1. orthorhombic Ni2Si (001) grown on orthorhombic TiGe2 (111): r2SCAN+rVV10 work of separation 2.75 J m-2, d_min (film–substrate) 2.21 Å, contact potential 0.130 eV
2. rhombohedral Hf2BSe (space group R-3m): r²SCAN ρλ along the worst axis 93.7 ×10⁻¹⁶ Ω m²
3. Sc3HfN4 (space group Pm-3m): r²SCAN majority-minus-minority spin polarisation of the current 0.00 %, minimum plasma frequency over all directions 5.06 eV, largest plasma energy ħω_p along any direction 5.06 eV, bulk resistivity times mean free path, ρ_0λ 17.6 10⁻¹⁶ Ω m², minimum ρλ over the transport axes 17.6 10⁻¹⁶ Ω m², ρ_0λ along the worst transport axis 17.6 10⁻¹⁶ Ω m²
4. tetragonal Ga4Sb3As(110) surface (space group I-42m), top layer Ga, then 2 Sb, from the bulk band edges: HSE surface ionization potential (IP) 4.92 eV
5. orthorhombic Ag4AuIn (space group Cmmm): r²SCAN σ_abs/V for a small spherical nanoparticle in water at λ = 400–700 nm 23 μm²/μm³, σ_abs/V for a small spherical nanoparticle in water at λ = 700–1350 nm 1.4 μm²/μm³
6. NaCu(SO4)2 (space group C2/m): r²SCAN formation energy relative to the convex hull 27 meV per atom, cohesive energy (E_coh) 4.19 eV per atom, calculated density 3.26 g/cm3
7. cubic TiFeIrAl (space group F-43m): r²SCAN incompressibility 231 GPa
8. monoclinic Sr2SiF8 (space group C2/m), uniaxial strain ε = +3% along [001]: SevenNet-l3i5 (machine-learned potential) volume 15.0 A^3/atom